Calculated properties

| formula | symmetry | functional | entropy at 298.15 K [J/(mol K)] | experimental value |
|---|---|---|---|---|
| AlBAs2 | R3m, No. 160 | PBEsol | 90.40 | - |
| α-GeTe | R3m | PET-OMAD-S (machine-learned potential) | 88.00 | standard entropy 88.9 J/(mol K) (trigonal, 298 K) |
| Al3P2N | P3m1 | PBEsol | 118.14 | - |
| CdMgSe2 | P3m1, No. 156 | PBEsol | 153.68 | - |